Computed values

Calculations on orthorhombic GeBi2Se2Te2 in Imm2 with rev-vdW-DF2 yield a unit cell volume of 453.9 Å³ and a number of atoms in the cell of 14. With PBEsol, we obtain for tetragonal NiAu3 in I4/mmm a unit cell volume of 123.1 Å³ and a number of formula units Z of 2. Calculations on cubic CaMgIn2 in Fm-3m with SevenNet-0 (machine-learned potential) yield a unit cell volume (Z = 4) of 416.3 Å³. Calculations on cubic Ir3Co in Pm-3m with PBEsol yield a unit cell volume (Z = 1) of 52.59 Å³ and a volume per atom of 13.15 Å³. Calculations on cubic HfPtNiZn in F-43m with MS-B86bl yield a unit cell volume (16 atoms) of 238.2 Å³. With PET-MAD-S 1.6 (machine-learned potential), we obtain for rhombohedral InGa5ScSb7 in R3m a unit cell volume (hexagonal axes, 42 atoms) of 1292 Å³. With MACE-MPA-0 (machine-learned potential), we obtain for tetragonal MgSnSb2 in I-42d a unit cell volume (Z = 4) of 562.5 Å³. Calculations on tetragonal RhPd8 in I4/mmm with PBEsol yield a unit cell volume of 259.8 Å³ and a number of atoms in the cell of 18. With r2SCAN, we obtain for monoclinic KPrSiSe4 in P21 a unit cell volume (Z = 2) of 413.0 Å³ and a volume per atom of 29.50 Å³. With PBEsol, we obtain for C15 NbCr2 in Fd-3m a unit cell volume (24 atoms) of 323.4 Å³. With PET-MAD-S 1.6 (machine-learned potential), we obtain for tetragonal TaTi2AlB in P4/mmm a unit cell volume (5 atoms) of 77.48 Å³. Calculations on Ti6ZnTe2 in P-62m with SG4 yield a unit cell volume of 157.0 Å³ and a number of formula units Z of 1. Calculations on monoclinic Rb2CaThS4 in P2/m with r2SCAN yield a unit cell volume (Z = 1) of 233.8 Å³. Calculations on orthorhombic V2AlZn5 in C222 with PBEsol yield a unit cell volume (Z = 2) of 226.6 Å³ and a volume per atom of 14.16 Å³. With PBEsol, we obtain for monoclinic Sc6IrRuPt4 in C2/m a unit cell volume (24 atoms) of 404.7 Å³. Calculations on rhombohedral CuGaSe2 in R-3m with r2SCAN yield a unit cell volume (hexagonal axes) of 272.5 Å³ and a number of atoms in the cell of 12. Calculations on Ti3RuAl2 in P4/mmm with r2SCAN yield a unit cell volume (Z = 1) of 92.43 Å³ and a volume per atom of 15.40 Å³. With PBE, we obtain for rhombohedral Bi in R-3m a unit cell volume (hexagonal axes, 6 atoms) of 220.6 Å³. With r2SCAN, we obtain for monoclinic Ba2AcPaN4 in P2/m a unit cell volume of 160.6 Å³, a number of atoms in the cell of 8 and a volume per atom of 20.07 Å³. With PBEsol, we obtain for orthorhombic Ti4Ir2Si3Ge in Immm a unit cell volume of 583.9 Å³ and a number of formula units Z of 4. Calculations on monoclinic ZrGeSi2O8 in Pm with r2SCAN yield a unit cell volume of 112.8 Å³ and a number of atoms in the cell of 12. Calculations on CaSi2 in I41/amd with r2SCAN+rVV10 yield a unit cell volume of 243.8 Å³ and a number of atoms in the cell of 12. Calculations on tetragonal CaMnIn5 in P4/mmm with r2SCAN yield a unit cell volume (Z = 1) of 170.5 Å³. Calculations on rhombohedral Si3C in R3m with MACE-MPA-0 (machine-learned potential) yield a unit cell volume (hexagonal axes, 12 atoms) of 176.1 Å³. Calculations on tetragonal Ga3P2Bi in I-4m2 with LDA yield a unit cell volume (Z = 2) of 279.0 Å³. With PET-OMat-S (machine-learned potential), we obtain for tetragonal KHg4Bi3 in P4/mmm a unit cell volume of 273.0 Å³ and a number of formula units Z of 1. With r2SCAN, we obtain for Ba3NbSn2O9 in P-3m1 a unit cell volume (15 atoms) of 219.7 Å³ and a volume per atom of 14.65 Å³. With r2SCAN, we obtain for monoclinic BaSnS2 in P21/c a unit cell volume of 474.6 Å³ and a number of formula units Z of 4. Calculations on hauerite (MnS2) in Pa-3 with OFR2 yield a unit cell volume of 210.1 Å³ and a number of atoms in the cell of 12. With PBE+D3(BJ), we obtain for hexagonal WMo2SnSe8 in P-6m2 a unit cell volume (Z = 1) of 250.6 Å³. With r2SCAN, we obtain for monoclinic Zr2TiO6 in P21/c a unit cell volume (36 atoms) of 400.0 Å³ and a volume per atom of 11.11 Å³. Calculations on cubic GdAuZn2 in Fm-3m with r2SCAN yield a unit cell volume (Z = 4) of 290.4 Å³ and a volume per atom of 18.15 Å³.